When FeSbTe (No. 10) is calculated with r2SCAN meta-GGA, the energy above the convex hull is 106 meV/atom, the energy of cohesion is 3.14 eV atom⁻¹, the total density of states (TDOS) at E_F is 0.33 per eV per atom, the Sommerfeld constant without mass enhancement is 2.37 mJ/(mol K²), the density is 7.65 g/cm3 and the E_form (SOC) is 0.021 eV atom⁻¹. In experiments on FeSbTe (arsenopyrite type, P21/c), the density is 7.97 g/cm³ (298 K, X-ray density).

We ran r2SCAN meta-GGA on In2Au7Ag2 (No. 71) and found that its energy above the convex hull is 14 meV/atom, its energy of cohesion is 3.26 eV atom⁻¹, its total density of states (TDOS) at E_F is 0.29 per eV per atom, its Sommerfeld constant without mass enhancement is 7.6 mJ/(mol K²), its density is 14.52 g/cm3 and its E_form (SOC) is -0.127 eV atom⁻¹.

We ran r2SCAN meta-GGA on Al5CoCr (No. 123) and found that its energy above the convex hull is 53 meV/atom, its energy of cohesion is 3.99 eV atom⁻¹, its total density of states (TDOS) at E_F is 0.34 per eV per atom, its Sommerfeld constant without mass enhancement is 5.60 mJ/(mol K²) and its density is 3.94 g/cm3.

We ran r2SCAN meta-GGA on AlTiPt2 (No. 139) and found that its energy above the convex hull is 34 meV/atom, its energy of cohesion is 5.93 eV atom⁻¹, its total density of states (TDOS) at E_F is 0.72 per eV per atom, its Sommerfeld constant without mass enhancement is 6.76 mJ/(mol K²), its density is 12.76 g/cm3 and its E_form (SOC) is -1.003 eV atom⁻¹.

When ZnNiTi (No. 63) is calculated with r2SCAN meta-GGA, the energy above the convex hull is 0.0 meV/atom, the energy of cohesion is 3.99 eV atom⁻¹, the total density of states (TDOS) at E_F is 0.48 per eV per atom, the Sommerfeld constant without mass enhancement is 3.42 mJ/(mol K²) and the density is 7.12 g/cm3.

We ran r2SCAN meta-GGA on Ir4FeY2Ge3 (No. 115) and found that its energy above the convex hull is 48 meV/atom, its energy of cohesion is 6.08 eV atom⁻¹, its total density of states (TDOS) at E_F is 0.47 per eV per atom, its Sommerfeld constant without mass enhancement is 11.0 mJ/(mol K²), its density is 11.59 g/cm3 and its E_form (SOC) is -0.765 eV atom⁻¹.

When GaY3S (No. 11) is calculated with r²SCAN+rVV10, the energy above the convex hull is 64 meV/atom, the energy of cohesion is 5.03 eV atom⁻¹, the total density of states (TDOS) at E_F is 0.49 per eV per atom, the Sommerfeld constant without mass enhancement is 5.75 mJ/(mol K²) and the density is 4.80 g/cm3.

We ran r2SCAN meta-GGA on ZnPdBa (No. 198) and found that its energy above the convex hull is 32 meV/atom, its energy of cohesion is 3.05 eV atom⁻¹, its total density of states (TDOS) at E_F is 0.68 per eV per atom, its Sommerfeld constant without mass enhancement is 4.77 mJ/(mol K²) and its density is 6.31 g/cm3.